DFT results

With PBE, we obtain for tetragonal TiMo<sub>2</sub> intermetallic [I4/mmm] a Debye characteristic temperature from elastic data of 425.9 K.
Calculations on orthorhombic Mg<sub>3</sub>Au<sub>5</sub> intermetallic [Cmmm] with r2SCAN yield a net magnetization of 0.00 μ_B/atom.
Calculations on CaNb2B6 [P6/mmm] with r2SCAN yield a solar absorptance of a flat surface of 43 %, a −ε′/ε″ (800 nm) of 0.00, a R at 800 nm of 51 %, a daylight transmittance at a film thickness of 10 nm of 23 % and a polarised reflectance contrast ΔR at 800 nm of 7 points.
Calculations on WS<sub>2</sub> (dopant: Nb, doping density: 10^20.7/cm³, growth: 1000 °C at anion share 0.5) with VASP (PBEsol with hybrid band edges) yield a decimal logarithm of the hole number density per cubic centimetre of 20.70, a log10 of the compensating charge density in cm⁻³ of 12.21 and a chemical potential excess over saturation of 0.327 eV.
With r²SCAN+rVV10, we obtain for monoclinic ZnGaTeCl<sub>3</sub> [C2/m] (remark: without LO-TO splitting) an ω<sub>max</sub>(Γ) of 394 cm⁻¹.
With PBEsol, we obtain for tetragonal TiIrAl<sub>2</sub> intermetallic [I-4m2] a lowest optical phonon frequency at Γ (imaginary shown as negative) of 135.5 cm⁻¹, a basal-plane resistivity due to electron-phonon scattering at 300 K of 78.21 μΩ·cm, an e-ph resistivity at 300 K (I ∥ c) of 23.07 μΩ·cm, an electron-phonon coupling constant λ of 0.709 and an electron MFP at 300 K of 3.304 nm.
With HSE (32% exact exchange) with Kumagai-Oba charge correction, we obtain for the Se impurity in Al<sub>45</sub>Ga<sub>3</sub>N<sub>48</sub> a (+1/−1) charge transition level (CTL) depth of 0.331 eV and an optical ionization energy E<sub>opt</sub> of 1.25 eV.
Calculations on rhombohedral Cs<sub>2</sub>Fe<sub>2</sub>O<sub>3</sub>Se [R-3c] with r2SCAN yield a density of 4.59 g/cm^3, an energy above the lowest-energy combination of other phases of 10 meV per atom and a cohesive energy E<sub>c</sub> of 4.29 eV atom⁻¹.